With DFT-r2SCAN, we obtain for orthorhombic scandium(III) selenide (Sc2Se3) (Fddd) a theoretical band gap of 0.99 eV. When it is measured, the band gap is 2.13 eV.

Calculations on rhombohedral TaWMoP3 (R3) with HISS+SOC yield a theoretical band gap of 0.00 eV.

With DFT-HSE06, we obtain for K2ScPaSe4 (P2/m) a theoretical band gap of 0.00 eV.

Calculations on rhombohedral NaYSe2 (R-3m) with DFT-HSE06 yield a theoretical band gap of 2.68 eV.

With DFT-HSE06, we obtain for triclinic C24H10F10Hg (P-1) a theoretical band gap of 4.18 eV.

Calculations on tetragonal CaBeO2 (I-42d) with DFT-HSE06 yield a theoretical band gap of 6.74 eV.

With DD-RSH-CAM, we obtain for trigonal RbKNaRhH6 (P3m1) a theoretical band gap of 6.36 eV.

Calculations on tetragonal MnPt2Cd (P4/mmm) with DFT-HSE06 yield a theoretical band gap of 0.00 eV.

Calculations on orthorhombic La2NiSi3 (Pmm2) with DFT-HSE06 yield a theoretical band gap of 0.00 eV.

Calculations on rhombohedral Cs3RbPb5Po(CO3)4F4 (R3m) with DFT-HSE06 yield a theoretical band gap of 2.44 eV.

Calculations on Cs2GeO2Se (P-1) with r²SCAN+rVV10 yield a theoretical band gap of 3.15 eV.

With DFT-r2SCAN, we obtain for tetragonal BaZn2AlGe (I4mm) a theoretical band gap of 0.00 eV.